DFT results

At the r²SCAN level, Al<sub>3</sub>MnHf<sub>2</sub> (R-3m) shows a net magnetic moment of 0.00 μB per formula unit.